Computed values

crystal & space group & theory & result \\
\hline
PbGe3Si2N8 & R3m, No. 160 & r²SCAN & unit cell volume (hexagonal axes) 427.8 Å³; number of formula units Z 3 \\
GaIn4Sb4As & Imm2, No. 44 & r²SCAN & unit cell volume 650.3 Å³; number of formula units Z 2; volume per atom 32.52 Å³ \\
Nb2CrCN2 & P-3m1, No. 164 & r²SCAN & unit cell volume (Z = 1) 62.45 Å³ \\
BaSr11Fe8O24 & Cm & r²SCAN+U & volume of the unit cell 1228 Å³; number of formula units Z 2; volume per atom 13.96 Å³ \\
Ba4Ge2SeS7 & P1, No. 1 & GGA-PBEsol & volume of the unit cell 378.8 Å³; number of formula units Z 1 \\
CuPtW6 & Pm-3, No. 200 & PET-OMat-S (machine-learned potential) & cell volume (8 atoms) 125.1 Å³ \\
CoNbNO & P4/nmm, No. 129 & GGA-PBEsol & cell volume V (Z = 2) 73.68 Å³ \\
La2SeSCl2 & Pmn21 & optB88-vdW & unit-cell volume 296.9 Å³; number of atoms in the cell 12; volume per atom 24.74 Å³ \\